DFT results

r2SCAN meta-GGA predicts that Ti$_{2}$IrPdCu$_{2}$Al$_{2}$ (space group P-4m2) has an unscreened free-electron (Drude) plasma energy of 3.08 eV, a ħω of the lowest plasmon of 16.03 eV, a −ε$_{1}$/ε$_{2}$ at 633 nm of 0.01, a solar absorptance at zero transmittance of 48 %, a fraction of daylight transmitted by a 10-nm-thick film of 28 % and a width of the hyperbolic region of 0.00 eV.
r2SCAN meta-GGA gives TiV$_{5}$Mo$_{6}$ intermetallic (space group Immm) an unscreened free-electron (Drude) plasma energy of 6.87 eV, a minimum unscreened ħω_p over polarizations of 6.39 eV, a ħω of the lowest plasmon of 11.23 eV, a −ε$_{1}$/ε$_{2}$ at 633 nm of 0.02, a solar absorptance at zero transmittance of 33 % and a fraction of daylight transmitted by a 10-nm-thick film of 15 %.